First-principles data

Crystal	Symmetry	Functional	Imaginary part of the interband dielectric function at 0.5 eV	Imaginary part of the interband dielectric function at 0.75 eV	Imaginary part of the interband dielectric function at 1 eV	Imaginary part of the interband dielectric function at 1.25 eV	Imaginary part of the interband dielectric function at 1.5 eV	Imaginary part of the interband dielectric function at 2 eV
hexagonal Co1 Hf6 Sn2	#189	r2SCAN meta-GGA	39	25	20	22	23	18